As3Ge3Y10 in P-62m
functional: DFT (r2SCAN)
real permittivity ε′ at 633 nm: 5.1
imaginary part of the dielectric function at 633 nm: 16

Sc2Pd3Zn4 in C2/m
functional: DFT (r2SCAN)
real permittivity ε′ at 633 nm: -3.7
imaginary part of the dielectric function at 633 nm: 17

LaMgAl in P-62m
functional: DFT (r2SCAN)
real permittivity ε′ at 633 nm: -9.3
imaginary part of the dielectric function at 633 nm: 25

GaNbPd2 in P4/mmm
functional: DFT (r2SCAN)
real permittivity ε′ at 633 nm: -6.3
imaginary part of the dielectric function at 633 nm: 16